{"compound": "monoclinic SrRhSb", "space_group": "P21/c", "system": "Sb-121 Moessbauer spectrometry", "method": "r2SCAN+rVV10", "isomer shift against InSb (Sb) [mm/s]": 1.34, "quadrupole coupling (Sb) [mm/s]": 7.58, "field gradient Vzz (Sb) [×10²¹ V/m²]": 17.3, "field gradient's asymmetry (Sb)": 1}
{"compound": "orthorhombic BaSrCdBiSb", "space_group": "Cmc21", "system": "Sb-121 Moessbauer spectrometry", "method": "r2SCAN+rVV10", "isomer shift against InSb (Sb) [mm/s]": 0.89, "quadrupole coupling (Sb) [mm/s]": 8.25, "field gradient Vzz (Sb) [×10²¹ V/m²]": -18.8, "field gradient's asymmetry (Sb)": 0.62}
{"compound": "monoclinic Fe2SbS3", "space_group": "Pm", "system": "Sb-121 Moessbauer spectrometry", "method": "r²SCAN", "isomer shift against InSb (Sb) [mm/s]": -1.39, "quadrupole coupling (Sb) [mm/s]": 13.07, "field gradient Vzz (Sb) [×10²¹ V/m²]": -29.8, "field gradient's asymmetry (Sb)": 0.90}
{"compound": "BiCr2SbO8", "space_group": "Cmmm", "system": "121Sb Mössbauer spectrum", "method": "r²SCAN", "isomer shift against InSb (Sb) [mm/s]": 8.01, "quadrupole coupling (Sb) [mm/s]": 2.75, "field gradient Vzz (Sb) [×10²¹ V/m²]": -6.28, "field gradient's asymmetry (Sb)": 0.93}
{"compound": "monoclinic Na2CrSbTe4", "space_group": "P2/m", "system": "Sb-121 Moessbauer spectrometry", "method": "r2SCAN+rVV10", "isomer shift against InSb (Sb) [mm/s]": -6.94, "quadrupole coupling (Sb) [mm/s]": -1.16, "field gradient Vzz (Sb) [×10²¹ V/m²]": 2.64, "field gradient's asymmetry (Sb)": 0.17}
{"compound": "monoclinic SbH2Cl6", "space_group": "C2/c", "system": "Sb-121 Moessbauer spectrometry", "method": "r2SCAN+rVV10", "isomer shift against InSb (Sb) [mm/s]": -3.35, "quadrupole coupling (Sb) [mm/s]": -3.15, "field gradient Vzz (Sb) [×10²¹ V/m²]": 7.18, "field gradient's asymmetry (Sb)": 0.44}
{"compound": "monoclinic La6Bi3Sb2Se", "space_group": "C2/m", "system": "Sb-121 Moessbauer spectrometry", "method": "r2SCAN+rVV10", "isomer shift against InSb (Sb) [mm/s]": 1.09, "quadrupole coupling (Sb) [mm/s]": -0.50, "field gradient Vzz (Sb) [×10²¹ V/m²]": 1.15, "field gradient's asymmetry (Sb)": 0.73}
{"compound": "monoclinic Li2SbSe3", "space_group": "C2/m", "system": "Sb-121 Moessbauer spectrometry", "method": "r²SCAN", "isomer shift against InSb (Sb) [mm/s]": -3.98, "quadrupole coupling (Sb) [mm/s]": -0.45, "field gradient Vzz (Sb) [×10²¹ V/m²]": 1.02, "field gradient's asymmetry (Sb)": 0.22}
{"compound": "tetragonal Ti3Sb", "space_group": "I4/mcm", "system": "Sb-121 Moessbauer spectrometry", "method": "r²SCAN", "isomer shift against InSb (Sb) [mm/s]": 2.08, "quadrupole coupling (Sb) [mm/s]": 5.55, "field gradient Vzz (Sb) [×10²¹ V/m²]": -12.7, "field gradient's asymmetry (Sb)": 0.88}